## CdMgSi2P4 (space group I-4, no. 82)
r²SCAN results
lowest optical phonon at the zone centre (negative if imaginary): 92.58 cm⁻¹
mean linear thermal expansion coefficient at 300 K: 4.136 10⁻⁶/K
mean Grüneisen parameter at 300 K: 0.612
heat capacity at constant pressure at 300 K: 167.92 J/(mol K)
entropy at 298.15 K: 189.44 J/(mol K)

## Ca3SnSe4 (space group Cmmm)
GGA-PBEsol results
lowest optical phonon at the zone centre (negative if imaginary): 62.51 cm⁻¹
mean electronic relative permittivity: 7.655
mean linear thermal expansion coefficient at 300 K: 15.47 10⁻⁶/K
mean Grüneisen parameter at 300 K: 1.590
heat capacity at constant pressure at 300 K: 196.32 J/(mol K)
entropy at 298.15 K: 304.32 J/(mol K)

## PdMoHf2 (space group Fm-3m, no. 225)
DFT-LDA results
lowest optical phonon at the zone centre (negative if imaginary): 151.3 cm⁻¹
mean linear thermal expansion coefficient at 300 K: 7.295 10⁻⁶/K
mean Grüneisen parameter at 300 K: 1.756
heat capacity at constant pressure at 300 K: 98.00 J/(mol K)
entropy at 298.15 K: 144.72 J/(mol K)

## La2O2Te (space group I4/mmm)
PET-OMAD-S (machine-learned potential) results
lowest optical phonon at the zone centre (negative if imaginary): 63.71 cm⁻¹
mean linear thermal expansion coefficient at 300 K: 17.22 10⁻⁶/K
thermal expansion coefficient across the c axis at 300 K: -4.436 10⁻⁶/K
thermal expansion coefficient along the c axis at 300 K: 60.52 10⁻⁶/K
mean Grüneisen parameter at 300 K: 1.887
heat capacity at constant pressure at 300 K: 117.50 J/(mol K)

## Al5GaSb6 (space group Pmm2, no. 25)
r²SCAN results
lowest optical phonon at the zone centre (negative if imaginary): 47.54 cm⁻¹
mean linear thermal expansion coefficient at 300 K: 4.602 10⁻⁶/K
mean Grüneisen parameter at 300 K: 0.594
heat capacity at constant pressure at 300 K: 275.2 J/(mol K)
entropy at 298.15 K: 401.3 J/(mol K)

## TiSi3O8 (space group Pmmm, no. 47)
PET-OMAD-S (machine-learned potential) results
lowest optical phonon at the zone centre (negative if imaginary): 150.9 cm⁻¹
mean linear thermal expansion coefficient at 300 K: 5.042 10⁻⁶/K
mean Grüneisen parameter at 300 K: 1.296
heat capacity at constant pressure at 300 K: 188.5 J/(mol K)
entropy at 298.15 K: 129.7 J/(mol K)

## PbCdTe2 (space group R-3m, no. 166)
GGA-PBEsol results
lowest optical phonon at the zone centre (negative if imaginary): 56.32 cm⁻¹
mean linear thermal expansion coefficient at 300 K: 19.77 10⁻⁶/K
mean Grüneisen parameter at 300 K: 2.194
heat capacity at constant pressure at 300 K: 102.44 J/(mol K)
entropy at 298.15 K: 210.48 J/(mol K)

## SnSi9 (space group I-4, no. 82)
GGA-PBEsol results
lowest optical phonon at the zone centre (negative if imaginary): 120.1 cm⁻¹
mean linear thermal expansion coefficient at 300 K: 2.466 10⁻⁶/K
mean Grüneisen parameter at 300 K: 0.398
heat capacity at constant pressure at 300 K: 205.2 J/(mol K)
entropy at 298.15 K: 219.1 J/(mol K)

## YSi2NbO8 (space group I-4m2, no. 119)
r²SCAN results
lowest optical phonon at the zone centre (negative if imaginary): 118.8 cm⁻¹
mean linear thermal expansion coefficient at 300 K: 2.972 10⁻⁶/K
mean Grüneisen parameter at 300 K: 0.749
heat capacity at constant pressure at 300 K: 200.3 J/(mol K)
entropy at 298.15 K: 170.6 J/(mol K)

## GeSi2 (space group I-4m2)
r²SCAN results
lowest optical phonon at the zone centre (negative if imaginary): 108.5 cm⁻¹
mean linear thermal expansion coefficient at 300 K: 3.865 10⁻⁶/K
mean Grüneisen parameter at 300 K: 0.624
heat capacity at constant pressure at 300 K: 62.70 J/(mol K)
entropy at 298.15 K: 67.59 J/(mol K)

## CdSiPAs (space group I212121)
GGA-PBEsol results
lowest optical phonon at the zone centre (negative if imaginary): 51.25 cm⁻¹
mean linear thermal expansion coefficient at 300 K: 4.503 10⁻⁶/K
mean Grüneisen parameter at 300 K: 0.613
heat capacity at constant pressure at 300 K: 88.48 J/(mol K)
entropy at 298.15 K: 121.60 J/(mol K)

## PdV6Si (space group Pm-3, no. 200)
GGA-PBEsol results
lowest optical phonon at the zone centre (negative if imaginary): 119.1 cm⁻¹
mean linear thermal expansion coefficient at 300 K: 7.626 10⁻⁶/K
mean Grüneisen parameter at 300 K: 1.607
heat capacity at constant pressure at 300 K: 191.68 J/(mol K)
entropy at 298.15 K: 218.32 J/(mol K)

## GaAl5P3Bi3 (space group Pmm2, no. 25)
GGA-PBEsol results
lowest optical phonon at the zone centre (negative if imaginary): 27.43 cm⁻¹
mean linear thermal expansion coefficient at 300 K: 2.265 10⁻⁶/K
mean Grüneisen parameter at 300 K: 0.280
heat capacity at constant pressure at 300 K: 268.0 J/(mol K)
entropy at 298.15 K: 384.7 J/(mol K)

## AgIrSc2 (space group Fm-3m, no. 225)
r²SCAN results
lowest optical phonon at the zone centre (negative if imaginary): 91.25 cm⁻¹
mean linear thermal expansion coefficient at 300 K: 10.78 10⁻⁶/K
mean Grüneisen parameter at 300 K: 1.923
heat capacity at constant pressure at 300 K: 98.08 J/(mol K)
entropy at 298.15 K: 148.80 J/(mol K)

## CdBeGe2As4 (space group I-4, no. 82)
PET-OMAD-S (machine-learned potential) results
lowest optical phonon at the zone centre (negative if imaginary): 64.44 cm⁻¹
mean linear thermal expansion coefficient at 300 K: 5.904 10⁻⁶/K
mean Grüneisen parameter at 300 K: 0.668
heat capacity at constant pressure at 300 K: 181.76 J/(mol K)
entropy at 298.15 K: 257.36 J/(mol K)

## Ga3CuP2Se2 (space group P-4m2, no. 115)
PET-OMAD-S (machine-learned potential) results
lowest optical phonon at the zone centre (negative if imaginary): 62.54 cm⁻¹
mean linear thermal expansion coefficient at 300 K: 6.740 10⁻⁶/K
mean Grüneisen parameter at 300 K: 0.814
heat capacity at constant pressure at 300 K: 183.28 J/(mol K)
entropy at 298.15 K: 252.56 J/(mol K)

## NbCu (space group P4/mmm)
GGA-PBEsol results
lowest optical phonon at the zone centre (negative if imaginary): 182.0 cm⁻¹
mean linear thermal expansion coefficient at 300 K: 9.317 10⁻⁶/K
mean Grüneisen parameter at 300 K: 1.846
heat capacity at constant pressure at 300 K: 49.12 J/(mol K)
entropy at 298.15 K: 66.68 J/(mol K)

## molybdenum diarsenide (MoAs2) (space group C2/m, no. 12), started as C2
GGA-PBEsol results
lowest optical phonon at the zone centre (negative if imaginary): 138.5 cm⁻¹
mean linear thermal expansion coefficient at 300 K: 7.812 10⁻⁶/K
mean Grüneisen parameter at 300 K: 1.556
heat capacity at constant pressure at 300 K: 70.86 J/(mol K)
entropy at 298.15 K: 87.54 J/(mol K)

## CSi11 (space group Pmm2, no. 25)
GGA-PBEsol results
lowest optical phonon at the zone centre (negative if imaginary): 105.0 cm⁻¹
mean linear thermal expansion coefficient at 300 K: 2.192 10⁻⁶/K
mean Grüneisen parameter at 300 K: 0.375
heat capacity at constant pressure at 300 K: 232.7 J/(mol K)
entropy at 298.15 K: 225.2 J/(mol K)

## rhodium diarsenide (RhAs2) (space group P2_1/c, no. 14)
PET-OMAD-S (machine-learned potential) results
lowest optical phonon at the zone centre (negative if imaginary): 90.17 cm⁻¹
mean linear thermal expansion coefficient at 300 K: 7.946 10⁻⁶/K
mean Grüneisen parameter at 300 K: 1.442
heat capacity at constant pressure at 300 K: 69.90 J/(mol K)
entropy at 298.15 K: 86.31 J/(mol K)

## AlInSb2 (space group Pmm2, no. 25)
r²SCAN results
lowest optical phonon at the zone centre (negative if imaginary): 34.05 cm⁻¹
mean linear thermal expansion coefficient at 300 K: 4.256 10⁻⁶/K
mean Grüneisen parameter at 300 K: 0.525
heat capacity at constant pressure at 300 K: 94.08 J/(mol K)
entropy at 298.15 K: 154.80 J/(mol K)

## Y3MgN (space group Pm-3m, no. 221)
PET-OMAD-S (machine-learned potential) results
lowest optical phonon at the zone centre (negative if imaginary): 123.5 cm⁻¹
mean linear thermal expansion coefficient at 300 K: 11.30 10⁻⁶/K
mean Grüneisen parameter at 300 K: 1.494
heat capacity at constant pressure at 300 K: 116.25 J/(mol K)
entropy at 298.15 K: 153.80 J/(mol K)

## Ir2RhNb (space group P4/mmm, no. 123)
PET-OMAD-S (machine-learned potential) results
lowest optical phonon at the zone centre (negative if imaginary): 133.3 cm⁻¹
mean linear thermal expansion coefficient at 300 K: 6.345 10⁻⁶/K
mean Grüneisen parameter at 300 K: 1.937
heat capacity at constant pressure at 300 K: 95.96 J/(mol K)
entropy at 298.15 K: 132.60 J/(mol K)

## YScO3 (space group R-3, no. 148)
GGA-PBEsol results
lowest optical phonon at the zone centre (negative if imaginary): 166.4 cm⁻¹
mean linear thermal expansion coefficient at 300 K: 6.202 10⁻⁶/K
mean Grüneisen parameter at 300 K: 1.161
heat capacity at constant pressure at 300 K: 100.00 J/(mol K)
entropy at 298.15 K: 94.45 J/(mol K)